Simulation summary

tetragonal lanthanum oxyselenide (space group I4/mmm) by r2SCAN => averaged LO-phonon energy ELO 38 meV
BaSrPdAg (space group Amm2) by MS1 => E_form -0.40 eV per atom
rhombohedral Tl3Bi3PuS8 (space group R-3m) by r2SCAN+rVV10 => Pu-projected spin moment magnitude from a calculation with spin-orbit coupling 3.85 μB
Cs2Hg2GeBr4 (space group I4/mmm) by r2SCAN+rVV10 => hole effective mass mh* in the (001) plane 0.44 m_e, mh* along c 0.12 m_e
ZnO–Mg0.1875Cd0.1875Zn0.625O heterointerface, pseudomorphic on Cd0.25Zn0.75O(0001) by HSE06 + spin-orbit coupling => CBO (Mg0.1875Cd0.1875Zn0.625O relative to ZnO) -0.106 eV, computed Eg(ZnO) 2.47 eV, computed Eg(Mg0.1875Cd0.1875Zn0.625O) 2.45 eV
tetragonal La2FeGa2Ge4 (space group I4/mmm) by r2SCAN => average volume per atom 20.2 Å3/atom
tetragonal zirconium(IV) oxide (space group P42/nmc), As on the O site (As(O)) by r2SCAN with HSE06 band edges (remark: further charges may be stable) => zero-phonon transition energy for hole capture by the q = -1 defect 3.17 eV, average vibrational quantum for hole capture by a center of charge -1 52 meV, emission maximum assuming radiative hole capture by a center of charge -1 2.19 eV, emission linewidth at 300 K for hole capture by the -1 charge state 0.61 eV
B2 TiFe by RPBE => Ti spin moment 0.00 μB, Fe spin moment 0.00 μB
tetragonal TiRhCu2 (space group I4/mmm) by PET-OMAD-S (machine-learned potential) => lowest ω_opt(Γ) (< 0 if imaginary) 158.9 cm^-1
monoclinic Pd8Si2Se (space group C2/m) by r2SCAN => average volume per atom 15.0 Å3/atom
Ba2AlSn2 (space group C2/m) by r2SCAN => reflectance at 450 nm 42 %, reflectance at 550 nm 45 %, reflectance at 633 nm 43 %, reflectance at 650 nm 42 %
F-43m InSb(100) on Pmn21 Te2SO7(010) by r2SCAN+rVV10 => work of separation 0.57 J m⁻², minimum interfacial distance 2.35 Å, interfacial dipole energy -2.17 eV
orthorhombic Sr3Se2S (space group Immm), (103) surface, terminated by Sr3Se2S over Sr3Se2S, from the bulk band edges by r2SCAN+rVV10 => conduction band minimum below the vacuum level 2.16 eV
cubic MnSn (space group P213), lattice parameters set to MnGe values by r2SCAN => net magnetic moment μ 1.10 μB per atom
monoclinic Au6GaAl2 (space group C2/c) by r2SCAN => per-atom electron population of the occupied Au(5d) states 9.6, occupied Au 5d band center relative to the Fermi level -5.01 eV, per-atom electron population of the occupied Ga(4s) states 1.4, occupied Ga 4s band center relative to the Fermi level -6.55 eV, per-atom electron population of the occupied Ga(4p) states 2.3, occupied Ga 4p band center relative to the Fermi level -4.15 eV
T-YTaO4 (space group I41/a), holes by HSE06 + spin-orbit coupling => S at carrier concentration 1e+18 cm⁻³ and T = 300 K 726 uV/K, S at carrier concentration 1e+19 cm⁻³ and T = 300 K 528 uV/K, S at carrier concentration 1e+20 cm⁻³ and T = 300 K 332 uV/K, S at carrier concentration 1e+21 cm⁻³ and T = 300 K 154 uV/K
monoclinic caesium diuranate (space group C2/m), +2.25% equibiaxial strain in (001), other strain components zero by r2SCAN (remark: without LO-TO splitting) => highest phonon wavenumber at q = 0 (without LO–TO splitting) 781 cm^-1
niobium indium carbide MAX phase, (10-12) surface by r2SCAN => γ_surf 2.06 J m⁻²
NaNbS2 (space group P-6m2) by PBEsol on HSE06 bands + spin-orbit coupling => isotropically averaged electron mobility μe at 300 K 129.9 cm2/V·s, basal-plane electron mobility at 300 K 124.6 cm2/V·s, μe along c at 300 K 140.5 cm2/V·s, direction-averaged hole drift mobility at 300 K 162.7 cm2/V·s, mobility of holes parallel to the basal plane at T = 300 K 165.1 cm2/V·s, μh along c at 300 K 157.8 cm2/V·s
tetragonal Ti2VAuN (space group P4/mmm) by r2SCAN => V–N nearest-neighbor distance 2.00 Å, Ti–N nearest-neighbor distance 2.06 Å, Ti–Au nearest-neighbor distance 2.87 Å
orthorhombic CuSe2(010) deposited on cubic CaF2(111) by r2SCAN+rVV10 => minimum interfacial distance 2.91 Å, interfacial dipole energy 0.07 eV
C6H8Li2O4 (space group P-1) by r2SCAN + spin-orbit coupling => spin-splitting energy ΔE (VB) 0.00 meV, α (VB spin splitting) 0.00 eV Å, conduction-electron spin splitting 0.00 meV, spin-splitting coefficient αCB 0.00 eV Å
orthorhombic C4H6ClLiN2 (space group Pca21) by r2SCAN+rVV10 => bulk elastic modulus 9 GPa
GaSn2Ge (space group I-42d) by r2SCAN => Vzz at the Ga nucleus 1.79 ×10²¹ V/m², asymmetry parameter of the electric field gradient at Ga 0.00, modulus of the gallium nuclear quadrupole coupling e²Qq/h 7.41 MHz, frequency of the uppermost Ga NQR line 3.71 MHz, Vzz at the Sn nucleus 4.53 ×10²¹ V/m², asymmetry parameter of the electric field gradient at Sn 0.44
MoPd2Au2 (space group P-3m1) by r2SCAN => hyperbolic bandwidth 0.00 eV, ⟨ε2^inter⟩ (800–2500 nm) 43
tetragonal CuGaSiTe4 (space group I-4) by r2SCAN+rVV10 => average volume per atom 28.4 Å3/atom
P63/mmc AgAlO2(10-10) on Cmc21 BaMgF4(010) by r2SCAN+rVV10 with HSE06 band edges => VBO (AgAlO2 relative to BaMgF4) 4.61 eV, CBO (AgAlO2 relative to BaMgF4) -1.97 eV
RbScO2 (space group I-42d), at 3 GPa by LDA (remark: doubtful: it includes the strain energy of another functional's geometry) => enthalpy relative to the P63/mmc phase 145.9 meV per atom
cubic CsF(100)/orthorhombic Ba2PdF6(100) stack by r2SCAN+rVV10 with HSE06 band edges => VBO (CsF relative to Ba2PdF6) -1.31 eV, CBO (CsF relative to Ba2PdF6) 2.01 eV
tetragonal VCr2Si (space group P42/mmc) by r2SCAN (remark: metallic, and in good metals electrons carry most of the heat) => ratio of bulk modulus to shear modulus 1.09, longitudinal sound velocity vL 7.66 km/s, transverse elastic wave velocity vt 4.92 km/s, Debye sound velocity vD 5.40 km/s, TD 708 K, amorphous limit of the lattice thermal conductivity 1.9 W/mK
orthorhombic C4H4ClN3 (space group Cmce) by r2SCAN+rVV10 => per-atom electron population of the occupied C(2p) states 2.3, band center ε_2p − E_VBM of occupied C states -5.88 eV, per-atom electron population of the occupied H(1s) states 0.6, band center ε_1s − E_VBM of occupied H states -6.86 eV, per-atom electron population of the occupied N(2p) states 3.7, band center ε_2p − E_VBM of occupied N states -4.52 eV
monoclinic Ni5Ir (space group C2/m) by r2SCAN => μ0M 0.83 T, spin polarization P at the Fermi energy -71 %